MS0 gives WO3 (Pm-3m) ([110]–[001] shear strain: +4.5%) an elastic strain energy of 6.363 meV per atom and a shear stress component of 3.280 GPa.